DFT results

crystal  symmetry  functional  result
CuInSbSe4  No. 74  HSE  unit-cell volume (28 atoms) 690.2 Å³; volume per atom 24.65 Å³
TlScP2S6  Fdd2  r2SCAN+rVV10  cell volume V (Z = 8) 2195 Å³
Zr2In  No. 12  GGA-PBEsol  unit-cell volume (Z = 4) 262.7 Å³; volume per atom 21.89 Å³
LaCu3Sc2O6  P-62m  r²SCAN  unit-cell volume (Z = 2) 335.8 Å³
TaSbSe5  No. 6  PBE+D3(BJ)  unit cell volume 226.9 Å³; number of formula units Z 1
α-Zr  P63/mmc  PET-OMAD-S (machine-learned potential)  unit cell volume (2 atoms) 44.92 Å³
LaInSb  No. 129  r2SCAN+rVV10  unit cell volume (Z = 6) 578.5 Å³; volume per atom 32.14 Å³
ZnSiSbAs  No. 24  vdW-DF3-opt2  cell volume (16 atoms) 394.3 Å³
ZnTe  No. 186  Stillinger-Weber (force field)  unit cell volume 227.1 Å³; number of formula units Z 4
Ca6ZnAl  No. 139  r²SCAN  volume of the unit cell (Z = 2) 541.6 Å³
W2BSi  No. 187  GGA-PBE  cell volume 52.48 Å³; number of formula units Z 1; volume per atom 13.12 Å³
C15 HfV2  No. 227  optB88-vdW  cell volume 385.4 Å³; number of atoms in the cell 24; volume per atom 16.06 Å³
HfV3C2N2  No. 156  r²SCAN  unit cell volume (8 atoms) 79.32 Å³
Zr4MoN4  I4/m  r²SCAN  volume of the conventional unit cell (18 atoms) 229.5 Å³; volume per atom 12.75 Å³
M'-YTaO4  P2/c  HSE  unit cell volume (Z = 2) 147.1 Å³; volume per atom 12.26 Å³
NiTa2O6  No. 150  r2SCAN+U  volume of the conventional unit cell 301.1 Å³; number of formula units Z 3